Simulation summary

Compound; Symmetry; Theory; L* value; a* value; Yellowness (b*); C* (CIELAB color)
Ta₃PdAg; #107; r2SCAN; 79; 0.00; 3; 3
Ba2IrInN; P4/mmm; r2SCAN+rVV10; 75; 6; 3; 7